{"formula": "β-BiKP2Se6", "case": "at 300 K", "xc": "r2SCAN+rVV10", "κph ∥ a [W/(m·K)]": 0.40, "lattice thermal conductivity along [010] [W/(m·K)]": 0.42, "c-axis phonon thermal conductivity kph [W/(m·K)]": 0.30}